First-principles data

YMg2Au (space group Cmcm) by r2SCAN => E_form of the lowest-energy stoichiometric antisite pair 1.05 eV
CaAl2Si2-type BaMg2As2 by r2SCAN+rVV10 => E_form of the lowest-energy stoichiometric antisite pair 3.32 eV